compound	symmetry	functional	result
CrSeS	P6₃mc, no. 186	r2SCAN+rVV10	rms displacement at 298 K (Cr, c) 0.099 Å; rms displacement at 298 K (Cr, perpendicular to c) 0.076 Å; rms displacement at 298 K (Se, c) 0.097 Å; rms displacement at 298 K (Se, perpendicular to c) 0.087 Å; rms displacement at 298 K (S, c) 0.098 Å; rms displacement at 298 K (S, perpendicular to c) 0.087 Å
selenate jarosite RbFe₃Se₂O₁₄H₆	-	r2SCAN+U	rms displacement at 298 K (Se, c) 0.074 Å; rms displacement at 298 K (Se, perpendicular to c) 0.085 Å; rms displacement at 298 K (O, c) 0.104 Å; rms displacement at 298 K (O, perpendicular to c) 0.108 Å
ordered WSe₁.₅S₀.₅	P6̄m2, no. 187	r2SCAN+rVV10	rms displacement at 298 K (W, c) 0.063 Å; rms displacement at 298 K (W, perpendicular to c) 0.064 Å; rms displacement at 298 K (Se, c) 0.068 Å; rms displacement at 298 K (Se, perpendicular to c) 0.072 Å; rms displacement at 298 K (S, c) 0.070 Å; rms displacement at 298 K (S, perpendicular to c) 0.074 Å
Na2HfSi2O7	P-1	r2SCAN	rms displacement at 298 K (Si, a) 0.065 Å; rms displacement at 298 K (Si, b) 0.067 Å; rms displacement at 298 K (Si, c) 0.068 Å; rms displacement at 298 K (O, a) 0.097 Å; rms displacement at 298 K (O, b) 0.092 Å; rms displacement at 298 K (O, c) 0.094 Å
LiMnF4	P21/c	r2SCAN+U	rms displacement at 298 K (F, a) 0.110 Å; rms displacement at 298 K (F, b) 0.114 Å; rms displacement at 298 K (F, c) 0.112 Å
ZnSeO₄	Cmcm, no. 63	r2SCAN	rms displacement at 298 K (Zn, a) 0.110 Å; rms displacement at 298 K (Zn, b) 0.088 Å; rms displacement at 298 K (Zn, c) 0.090 Å; rms displacement at 298 K (Se, a) 0.067 Å; rms displacement at 298 K (Se, b) 0.073 Å; rms displacement at 298 K (Se, c) 0.083 Å
InVO4	Cmcm	r2SCAN	rms displacement at 298 K (O, a) 0.094 Å; rms displacement at 298 K (O, b) 0.095 Å; rms displacement at 298 K (O, c) 0.092 Å
CoFeO(PO4)	Pnma	r2SCAN+U	rms displacement at 298 K (Co, a) 0.086 Å; rms displacement at 298 K (Co, b) 0.066 Å; rms displacement at 298 K (Co, c) 0.071 Å; rms displacement at 298 K (Fe, a) 0.071 Å; rms displacement at 298 K (Fe, b) 0.065 Å; rms displacement at 298 K (Fe, c) 0.080 Å
3R-MoSeS	R3m	r2SCAN+rVV10	rms displacement at 298 K (Mo, c) 0.079 Å; rms displacement at 298 K (Mo, perpendicular to c) 0.060 Å; rms displacement at 298 K (Se, c) 0.082 Å; rms displacement at 298 K (Se, perpendicular to c) 0.072 Å; rms displacement at 298 K (S, c) 0.083 Å; rms displacement at 298 K (S, perpendicular to c) 0.074 Å
double perovskite TiZnGd₂O₆	-	r2SCAN	rms displacement at 298 K (Gd, a) 0.074 Å; rms displacement at 298 K (Gd, b) 0.067 Å; rms displacement at 298 K (Gd, c) 0.074 Å; rms displacement at 298 K (Zn, a) 0.077 Å; rms displacement at 298 K (Zn, b) 0.078 Å; rms displacement at 298 K (Zn, c) 0.072 Å
wurtzite MgSe	-	r2SCAN+rVV10	rms displacement at 298 K (Mg, c) 0.128 Å; rms displacement at 298 K (Mg, perpendicular to c) 0.123 Å; rms displacement at 298 K (Se, c) 0.118 Å; rms displacement at 298 K (Se, perpendicular to c) 0.115 Å
HgMoO4	C2/c	r2SCAN	rms displacement at 298 K (Hg, a) 0.079 Å; rms displacement at 298 K (Hg, b) 0.112 Å; rms displacement at 298 K (Hg, c) 0.100 Å; rms displacement at 298 K (Mo, a) 0.081 Å; rms displacement at 298 K (Mo, b) 0.086 Å; rms displacement at 298 K (Mo, c) 0.078 Å
Ti₄Fe₂Ba₂O₁₃	C2/m, no. 12	r2SCAN+U	rms displacement at 298 K (Ba, a) 0.092 Å; rms displacement at 298 K (Ba, b) 0.073 Å; rms displacement at 298 K (Ba, c) 0.105 Å; rms displacement at 298 K (Fe, a) 0.070 Å; rms displacement at 298 K (Fe, b) 0.061 Å; rms displacement at 298 K (Fe, c) 0.073 Å
NiYB₄	I4/mmm, no. 139	r2SCAN	rms displacement at 298 K (Y, c) 0.062 Å; rms displacement at 298 K (Y, perpendicular to c) 0.062 Å; rms displacement at 298 K (Ni, c) 0.065 Å; rms displacement at 298 K (Ni, perpendicular to c) 0.053 Å; rms displacement at 298 K (B, c) 0.060 Å; rms displacement at 298 K (B, perpendicular to c) 0.065 Å
RbZnH₂Se₂O₆Cl	P2/c, no. 13	r2SCAN	rms displacement at 298 K (Rb, a) 0.146 Å; rms displacement at 298 K (Rb, b) 0.139 Å; rms displacement at 298 K (Rb, c) 0.153 Å; rms displacement at 298 K (Zn, a) 0.124 Å; rms displacement at 298 K (Zn, b) 0.151 Å; rms displacement at 298 K (Zn, c) 0.099 Å
BiFeIn2O6	R3	r2SCAN+U	rms displacement at 298 K (O, c) 0.093 Å; rms displacement at 298 K (O, perpendicular to c) 0.082 Å